Computed values

crystal & symmetry & functional & result \\
\hline
monoclinic wolframite-type copper tungstate & #13 & r2SCAN+U & unit cell volume 130.9 Å³; number of atoms in the cell 12; volume per atom 10.91 Å³ \\
ScY$_2$AlO$_6$ & #146 & PBE & cell volume V (hexagonal axes) 372.6 Å³; number of formula units Z 3 \\
V & Im-3m & PET-OMat-S (machine-learned potential) & volume of the conventional unit cell (2 atoms) 26.87 Å³ \\
AlB2-type YB2 & P6/mmm & r2SCAN-L & volume of the unit cell 36.15 Å³; number of atoms in the cell 3 \\
Zr$_3$NiC & #63 & r²SCAN & conventional cell volume 335.0 Å³; number of formula units Z 4 \\
K2NiF4-type Ca2GeO4 & I4/mmm & HSE06 & unit cell volume 163.4 Å³; number of formula units Z 2 \\
AlNO$_4$ & #82 & PBE & unit cell volume (Z = 2) 136.2 Å³ \\
TlHg$_3$Cd$_3$SnAs$_3$Se$_{12}$ & #1 & r2SCAN+rVV10 & conventional cell volume 666.1 Å³; number of formula units Z 1 \\